DFT results

CrB-type YSi; PBEsol; unit-cell volume 168.6 Å³; number of formula units Z 4
CsCl-type LiAg (space group Pm-3m); PBE; conventional cell volume 31.86 Å³; number of formula units Z 1
In3Ga8Sn (space group R3m); r²SCAN; volume of the unit cell (hexagonal axes, 36 atoms) 764.6 Å³
monoclinic HAlSO<sub>5</sub> (space group #15); MACE-MPA-0 (machine-learned potential); unit cell volume (32 atoms) 325.5 Å³
monoclinic Cd<sub>4</sub>HgSeTe<sub>4</sub> (space group #8); Stillinger-Weber (force field); unit-cell volume 652.0 Å³; number of formula units Z 2
monoclinic ordered W<sub>0.8</sub>Mo<sub>0.2</sub> (space group #12); MACE-MPA-0 (machine-learned potential); conventional cell volume 159.5 Å³; number of atoms in the cell 10
HfNb2Fe6Sn3 (space group Immm); r²SCAN; unit cell volume (24 atoms) 363.4 Å³; volume per atom 15.14 Å³
tetragonal HfRhPtAl (space group #119); HSE06; unit cell volume (Z = 2) 125.5 Å³; volume per atom 15.68 Å³
orthorhombic Rb<sub>2</sub>GeO<sub>3</sub> (space group #36); r²SCAN; unit cell volume (24 atoms) 482.9 Å³; volume per atom 20.12 Å³
rhombohedral TiCrC<sub>2</sub> (space group #166); r²SCAN; volume of the conventional unit cell (hexagonal axes, 12 atoms) 113.3 Å³
orthorhombic SrMgC<sub>4</sub> (space group #65); PET-MAD-S 1.6 (machine-learned potential); unit cell volume (Z = 2) 203.0 Å³
tetragonal Hf<sub>4</sub>TiMoSi<sub>4</sub> (space group #83); PET-OMat-S (machine-learned potential); volume of the unit cell (10 atoms) 169.8 Å³
GaSb; r²SCAN; cell volume (Z = 4) 229.4 Å³
monoclinic In<sub>2</sub>AlGaP<sub>2</sub>Sb<sub>2</sub> (space group #6); rev-vdW-DF2; volume of the unit cell 220.4 Å³; number of atoms in the cell 8; volume per atom 27.54 Å³
TlCd2O2(BO3) (space group P2/m); r²SCAN; cell volume V 231.1 Å³; number of formula units Z 2
tetragonal La<sub>2</sub>Ni<sub>3</sub>IrGe<sub>4</sub> (space group #99); r²SCAN; volume of the conventional unit cell 176.1 Å³; number of atoms in the cell 10; volume per atom 17.61 Å³
ZrAl3-type Pd3In (space group I4/mmm); r²SCAN; volume of the conventional unit cell (Z = 4) 255.5 Å³
C1b MnCoSb; r²SCAN; cell volume (12 atoms) 199.7 Å³
tetragonal GdCo<sub>2</sub>Ge<sub>2</sub> (space group #139); MACE-MPA-0 (machine-learned potential); cell volume V (Z = 2) 161.7 Å³; volume per atom 16.17 Å³
3R-CuInO<sub>2</sub>; PBEsol+D3(BJ); unit cell volume (hexagonal axes, 12 atoms) 159.1 Å³; volume per atom 13.26 Å³
orthorhombic B<sub>3</sub>As<sub>2</sub>Sb (space group #44); r²SCAN; unit cell volume 180.8 Å³; number of atoms in the cell 12
orthorhombic W<sub>2</sub>Co<sub>3</sub>Al (space group #65); HSE06; unit-cell volume 146.5 Å³; number of formula units Z 2
trigonal Ge<sub>3</sub>SiO<sub>8</sub> (space group #152); r²SCAN; unit cell volume 479.5 Å³; number of formula units Z 3
tetragonal Ni<sub>5</sub>GeP (space group #123); PBEsol; cell volume V (7 atoms) 78.19 Å³